When CeAlSi2 [P-3m1] is calculated with r2SCAN meta-GGA, the net magnetic moment is 0.00 μB per formula unit.
When GeOF₂ [Pna2₁, no. 33] is calculated with HSE06 hybrid DFT, the net magnetic moment is 0.00 μB per formula unit.
We ran HSE06 hybrid DFT on Cs₂BaIrO₄ [I-4m2, no. 119] (remark: not the ground state) and found that its net magnetic moment is 0.00 μB per formula unit.
When Cr₂RhP₂O₁₀ [P2₁/c, no. 14] is calculated with r2SCAN meta-GGA (remark: another spin order may be lower), the net magnetic moment is 5.00 μB per formula unit.